When ScInSi2O7 (Imma) is calculated with vdW-DF (remark: doubtful: it includes the strain energy of another functional's geometry), the E_mix (ref. In2Si2O7 and Sc2Si2O7, both Fd-3m) is 10.69 meV/atom.